First-principles data

LaAu4Al8Si [I4/mmm] / r²SCAN / N(E$_{F}$) with SOC 0.25 per eV per atom
Nb$_{5}$O$_{8}$Ra [P4/m] / r²SCAN / N(E$_{F}$) with SOC 0.14 per eV per atom
Hf2Fe5GaB2 [Pbam] / r²SCAN / N(E$_{F}$) with SOC 0.56 per eV per atom
S$_{2}$Se$_{4}$Ta$_{3}$ [P3m1] / r2SCAN+rVV10 / N(E$_{F}$) with SOC 0.49 per eV per atom
Au$_{3}$Cu [P4/mmm] / r²SCAN / N(E$_{F}$) with SOC 0.29 per eV per atom
Ba$_{12}$P$_{2}$Sb$_{5}$ [C2/m] / r2SCAN+rVV10 / N(E$_{F}$) with SOC 0.18 per eV per atom
LaPt$_{2}$Zn$_{9}$ [I4$_{1}$/amd] / r²SCAN / N(E$_{F}$) with SOC 0.45 per eV per atom / E$_{coh}$ with spin-orbit coupling 2.77 eV/atom
Ca$_{5}$Ir$_{19}$Si$_{12}$ [P-62m] / r²SCAN / N(E$_{F}$) with SOC 0.32 per eV per atom / E$_{coh}$ with spin-orbit coupling 6.08 eV/atom
CLa$_{14}$O$_{7}$Sb$_{8}$ [P4bm] / r2SCAN+rVV10 / N(E$_{F}$) with SOC 0.12 per eV per atom
Ag$_{5}$Ba$_{16}$Pt$_{3}$ [Cm] / r²SCAN / N(E$_{F}$) with SOC 0.66 per eV per atom
YRh2Sn [P4/mmm] / r²SCAN / N(E$_{F}$) with SOC 0.54 per eV per atom
CoFe$_{2}$Sn [F-43m] / r²SCAN / N(E$_{F}$) with SOC 0.86 per eV per atom
AuNbPtZn [P4mm] / r²SCAN / N(E$_{F}$) with SOC 0.50 per eV per atom
Ba3Pt2Sn7 [Cmmm] / r²SCAN / N(E$_{F}$) with SOC 0.52 per eV per atom
Au$_{2}$SbTe [R-3m] / r²SCAN / N(E$_{F}$) with SOC 0.46 per eV per atom
CHfInZr [P-6m2] / r²SCAN / N(E$_{F}$) with SOC 0.25 per eV per atom